Calculated properties

ZnK4P2 (#166) / SevenNet-l3i5 (machine-learned potential) / conventional cell volume (hexagonal axes) 733.6 Å³ / number of formula units Z 3 / volume per atom 34.94 Å³
Zn5Be2S5Te2 (#160) / r²SCAN / volume of the conventional unit cell (hexagonal axes, Z = 3) 864.3 Å³
ThBaSbS (#160) / r2SCAN+rVV10 / unit cell volume (hexagonal axes, Z = 3) 382.4 Å³ / volume per atom 31.87 Å³
CrZrNbTe4 (Cm) / r²SCAN / unit cell volume 379.5 Å³ / number of atoms in the cell 14
Al4AuCuHf6 (#139) / r2SCAN+rVV10 / cell volume (Z = 2) 435.0 Å³
ZnCuRbF6 (#74) / r²SCAN / cell volume 526.0 Å³ / number of formula units Z 4
ZrS2 (#61) / GFN1-xTB (tight binding) / conventional cell volume (Z = 8) 485.6 Å³ / volume per atom 20.23 Å³
Zn2SeTe (#160) / Stillinger-Weber (force field) / volume of the unit cell (hexagonal axes) 307.7 Å³ / number of atoms in the cell 12